Ti3Nb (Pmmn) / r2SCAN meta-GGA / maximum distance from Ti to its first-shell neighbors: 3.048 Å